Computed values

CsNiNpSe₃ (space group P2₁/m, No. 11) / r2SCAN+rVV10 / states at Fermi level with spin-orbit coupling 0.34 per eV per atom
PtIn4Ga (space group I41/amd) / r2SCAN meta-GGA / interband ε2 (3 eV) 9.8 / interband ε2 (5 eV) 4.3
tetragonal Mo₂N(001)/cubic PbSe(100) junction / r2SCAN+rVV10 / shortest distance across 2.68 Å
VW₈ (space group I4/mmm, No. 139) / r2SCAN meta-GGA / bulk modulus 306 GPa
ordered Mg₀.₅Hg₀.₅Se₀.₅S₀.₅ (space group R3m, No. 160), interstitial Br (Brᵢ) / the study of a defect (r2SCAN+rVV10, against HSE06's band edges) / defect's formation energy in mid-gap, under the growth that favours it 1.98 eV / interstitial's formation energy in mid-gap, from its element 0.90 eV
ordered Ba₀.₅Sr₀.₅CdZnN₂ (space group Amm2, No. 38) / r2SCAN meta-GGA / volume 17.8 Å³/atom
Mn₂₂NiC₆ (space group Fm-3m, No. 225) / r2SCAN meta-GGA / computed band gap 0.00 eV
SrCaMg (space group P4/nmm) / r2SCAN meta-GGA / states at the Fermi level 1.02 per eV per atom
chalcopyrite cadmium silicon arsenide (space group I-42d, No. 122), (110) surface plane, top layer As, then CdSi / r2SCAN meta-GGA / empty surface states below conduction bottom 0.24 eV / tensile surface stress averaged over directions 0.9 N/m
TaW₇ (space group P4/mmm, No. 123), (001) surface plane, top layer a half-occupied layer of TaW, then 2 W / r2SCAN meta-GGA / tensile surface stress averaged over directions 2.4 N/m
NbWPd₆ (space group Pmm2, No. 25) / r2SCAN meta-GGA / states at Fermi level with spin-orbit coupling 0.57 per eV per atom
Cd2Ge2As3P (space group C2) / Boltzmann equation in r2SCAN+rVV10 / share of the lattice thermal conductivity that is tunnelling between modes at 300 K by the Boltzmann equation in r2SCAN 1.00 % / ratio of the best direction's lattice thermal conductivity to the worst's at 300 K by the Boltzmann equation in r2SCAN 1.07 / lattice thermal conductivity in its worst direction at 300 K by the Boltzmann equation in r2SCAN 6.85 W/(m K) / mean width of the phonons, as a share of their frequency, at 300 K by the Boltzmann equation in r2SCAN 1.20 % / mean lattice thermal conductivity in r2SCAN with dispersion forces at 300 K 7.2 W/(m K)
Bi(NO₃)(SeO₃) (space group C2/c, No. 15) / HSE06 hybrid DFT / computed band gap 4.46 eV
Fr₂USe₃ (space group Cmcm, No. 63) / r2SCAN+rVV10 / electron mass (along c) 3.0 m_e
ordered PdSn₀.₅Si₀.₅ (space group Pmc2₁, No. 26) / r2SCAN meta-GGA / formation energy -0.43 eV/atom
K₂TiSnCl₈ (space group P2/m, No. 10) / r2SCAN+rVV10 / electrons per atom (filled shells, Cl 3p) 5.5 / band centre from the valence band top (filled shells, Cl 3p) -2.96 eV
cubic ZnTe(110)/tetragonal Ca₂ZnN₂(001) interface / r2SCAN+rVV10 with HSE06 band edges / valence offset (film less substrate) -0.420 eV / conduction offset (film less substrate) 0.0157 eV
Pr₂Ni₁₂P₇ (space group P-6, No. 174) / r2SCAN meta-GGA / elastic constant (C11) 290 GPa / elastic constant (C12) 132 GPa / elastic constant (C13) 113 GPa / elastic constant (C33) 267 GPa / elastic constant (C44) 71.8 GPa
CsTl2NbBr8 (space group P2/m) / r2SCAN+rVV10 shifted to the HSE06 gap / computed onset above band gap 0.03 eV / onset of direct absorption at 10 per μm 1.44 eV / direct absorption at 589 nm 14 per μm / efficiency of an ideal solar cell 0.5 μm thick by direct absorption 32.3 %
Cs₂NaCmI₆ (space group Fm-3m, No. 225) / HSE06 hybrid DFT / computed least direct gap 4.15 eV / computed band gap with spin-orbit coupling 3.73 eV
K2CuMnS4 (space group Fddd) / r2SCAN shifted to the HSE06 gap / refractive index at long wavelengths 2.70 / electronic permittivity 7.31 / refractive index at 589 nm 2.07 / birefringence at long wavelengths 0.674 / birefringence at 589 nm 0.359 / onset of direct absorption at 1 per μm 1.10 eV
KPdPS₄ (space group P4₂/mnm, No. 136) / r2SCAN+rVV10 / field gradient Vzz (K) -0.56 ×10²¹ V/m² / field gradient's asymmetry (K) 0.00 / quadrupole coupling size (K) 0.823 MHz / highest NQR line (K) 0.412 MHz / field gradient Vzz (P) -1.10 ×10²¹ V/m² / field gradient's asymmetry (P) 0.79
Ti₇Mn₈AlH₂ (space group P4/mmm, No. 123) / r2SCAN meta-GGA / formation energy -0.19 eV/atom
ZrNi₄Cu (space group F-43m, No. 216) / r2SCAN meta-GGA / plasma frequency 3.81 eV / rms Fermi velocity 3.44 ×10⁵ m/s / resistivity times mean free path 11.9 ×10⁻¹⁶ Ω m²